Simulation summary

Task: estimate the PBEsol+DMFT at 600 K result for PdCr2O6 (space group P42/mnm) (double counting: following, bands: pbesol, kelvin: 600).
Answer: magnetic ions' share of the states at the poorer edge of the gap by DMFT, taken as 0 if there is no gap or a wide band sets it 0.00 %